Computed values

PBEsol run on BaAuO2 (C2/m) finished: volume of the conventional unit cell (Z = 4) = 281.4 Å³, volume per atom = 17.59 Å³
r2SCAN run on Nb6BC3 (Amm2) finished: unit cell volume (Z = 2) = 244.5 Å³
r2SCAN+U run on orthorhombic KCrF₅ (Immm) finished: cell volume (14 atoms) = 205.9 Å³
PET-OMat-S (machine-learned potential) run on orthorhombic HfTa₂TiO₈ (Cmm2) finished: volume of the unit cell = 288.2 Å³, number of formula units Z = 2
r2SCAN run on cubic ScMn₂ (Fd3̄m) finished: unit cell volume (Z = 8) = 416.2 Å³, volume per atom = 17.34 Å³
LDA run on hexagonal Cr₃N (P6₃22) finished: volume of the unit cell (Z = 2) = 77.75 Å³, volume per atom = 9.718 Å³
PBE run on CuInW2O8 (C2/c) finished: volume of the unit cell = 578.0 Å³, number of formula units Z = 4
r2SCAN run on PuMgNi4 (F-43m) finished: unit cell volume = 336.0 Å³, number of formula units Z = 4
r2SCAN run on hexagonal LiScBe₂Ge₂ (P6₃/mmc) finished: unit-cell volume (12 atoms) = 173.3 Å³
r2SCAN run on In2Al5GaSb2As6 (Fmm2) finished: conventional cell volume = 1647 Å³, number of formula units Z = 4
PBEsol run on monoclinic Ca₂HfBiO₆ (C2/m) finished: volume of the unit cell = 273.7 Å³, number of atoms in the cell = 20
r2SCAN+rVV10 run on NaInGeSe4 (I-4) finished: unit cell volume = 385.3 Å³, number of atoms in the cell = 14
r2SCAN+rVV10 run on rhombohedral La₂RuI (R3̄m) finished: unit-cell volume (hexagonal axes) = 371.5 Å³, number of formula units Z = 3
r2SCAN+D4 run on cubic Li₂Pt₃B (P4₃32) finished: volume of the conventional unit cell (Z = 4) = 310.1 Å³, volume per atom = 12.92 Å³
r2SCAN run on monoclinic Sr₂Zn₂In₂GaSn₃ (C2) finished: volume of the conventional unit cell (Z = 2) = 519.5 Å³
r2SCAN+U run on monoclinic K₄V₇O₁₆ (Cm) finished: cell volume (Z = 2) = 993.1 Å³, volume per atom = 18.39 Å³
r2SCAN run on cubic NbMnRhGa (F4̄3m) finished: unit cell volume = 236.6 Å³, number of formula units Z = 4
r2SCAN run on K2PbCd2Te4 (C2/m) finished: unit cell volume (18 atoms) = 647.8 Å³, volume per atom = 35.99 Å³
r2SCAN+U run on antifluorite Li₆CoO₄ finished: volume of the unit cell (Z = 2) = 195.4 Å³
PBE run on hexagonal MgSc₂C₂ (P6̄m2) finished: volume of the conventional unit cell = 78.71 Å³, number of atoms in the cell = 5
r2SCAN run on orthorhombic TiAgZnGa (Pmmm) finished: unit cell volume = 62.97 Å³, number of formula units Z = 1
CHGNet 0.3.0 (machine-learned potential) run on Heusler LiAg2In (Fm-3m) finished: unit cell volume = 294.1 Å³, number of formula units Z = 4
r2SCAN run on tetragonal Ga₂Al₄P₃Bi₃ (P4̄m2) finished: cell volume V (Z = 1) = 308.2 Å³, volume per atom = 25.68 Å³
r2SCANh run on tetragonal Hg₂SnSiP₄ (I4̄) finished: conventional cell volume (16 atoms) = 368.6 Å³, volume per atom = 23.04 Å³